First-principles data

Fm-3m ScSb(100) on F-43m ZnS(100), fit 2 was studied in r²SCAN+rVV10, where its d_min (film–substrate) equals 2.57 Å and its interface dipole barrier equals -0.347 eV.
Pd5Al (space group C2/m) was studied in r²SCAN, where its density equals 10.57 g/cm3, its average distance from each atom to its closest neighbor equals 2.721 Å, its unit cell dimension a equals 4.734 Å, its cell parameter along the b axis equals 8.316 Å, its c lattice constant equals 4.706 Å and its angle β between the conventional lattice vectors a and c equals 108.6 deg.
CrSbSe2 (space group R-3m) was studied in r²SCAN, where its bare intraband plasma frequency ħω_p equals 4.43 eV, its minimum unscreened ħω_p over polarizations equals 1.40 eV, its energy of the lowest-lying plasmon equals 18.90 eV, its interband absorption onset energy equals 0.63 eV, its percentage of solar radiation absorbed by an opaque slab equals 50 % and its light transmittance τv of a 10 nm layer equals 27 %.
the ScAlN2(100) [wurtzite (11-20)]/AlN(10-10) interface was studied in r²SCAN+rVV10 with HSE06 band edges, where its ΔEv (ScAlN2 relative to AlN) equals 2.09 eV and its ΔEc (ScAlN2 relative to AlN) equals 0.651 eV.
Within r²SCAN+rVV10, an Au(100) contact to monolayer PtSe2 is found to have an unrelaxed W_sep of 0.884 J m-2, an interfacial separation d_int of 2.54 Å, a work function Φ of the contact of 5.188 eV and a vacuum level change (sheet-covered minus bare surface) of -0.252 eV.
Within r²SCAN+rVV10, NpY2Na2S6 (space group #12) is found to have an electron effective mass along [010] of 1.9 m_0 and an electron effective mass along the a axis of 6.1 m_0.
Within r²SCAN, PuAu2Zn3 (space group P6/mmm) is found to have a reflectivity for light of wavelength 450 nm of 53 %, a reflectivity for light of wavelength 550 nm of 61 %, a reflectivity for light of wavelength 633 nm of 65 % and a reflectivity for light of wavelength 650 nm of 66 %.
Se vacancy in chalcopyrite AgGaSe2 (space group I-42d) was studied in r²SCAN+rVV10 with HSE06 band edges, where its emission FWHM at 300 K for hole capture in charge state -1 equals 0.25 eV.
AgCl(111) covered by PtCoO2(0001) was studied in r²SCAN+rVV10 (remark: this method failed a lab check: work of separation), where its interfacial work of separation equals 2.15 J m-2.
AlGa4Mg (space group #191) was studied in r²SCAN, where its absorptive part of the interband relative permittivity at 0.5 eV equals 112, its absorptive part of the interband relative permittivity at 0.75 eV equals 175, its absorptive part of the interband relative permittivity at 1 eV equals 75, its absorptive part of the interband relative permittivity at 1.25 eV equals 55, its absorptive part of the interband relative permittivity at 1.5 eV equals 28 and its absorptive part of the interband relative permittivity at 2 eV equals 14.
Within r²SCAN, PdHf2H2 (space group #139) is found to have an elastic shear modulus of 33.3 GPa, an E of 93.1 GPa, a Poisson ratio of 0.40, a density of 12.4 g/cm3, an inverse volume compressibility of 151 GPa and a Ranganathan–Ostoja-Starzewski anisotropy index of 1.6.
Within GGA-PBEsol, In2Cu3ScO6 (space group #164) (remark: doubtful) is found to have a one-third of the trace of the high-frequency dielectric tensor of 5.756, a direction-averaged lattice contribution to the thermal conductivity at 300 K of 16.89 W/m-K, a lattice thermal conductivity perpendicular to the c axis at 300 K of 16.36 W/m-K, a phonon thermal conductivity along the c-axis at 300 K of 17.97 W/m-K, a mean phonon thermal conductivity κph at 300 K, excluding phonon-isotope scattering of 17.19 W/m-K and a static refractive index n(0) averaged over directions of 2.399.